{"compound": "Ta2SiC", "space_group": "Immm", "method": "HSE06", "volume of the conventional unit cell [Å³]": 116.4, "number of formula units Z": 2}
{"compound": "La4CoBi2", "space_group": "I4/mmm", "method": "r²SCAN", "volume of the conventional unit cell (14 atoms) [Å³]": 450.5}
{"compound": "TiRuPdGa", "space_group": "I-4m2", "method": "rSCAN", "volume of the conventional unit cell [Å³]": 114.5, "number of atoms in the cell": 8}
{"compound": "Mn5Ge", "space_group": "Cmmm", "method": "r²SCAN", "volume of the conventional unit cell (Z = 2) [Å³]": 167.2}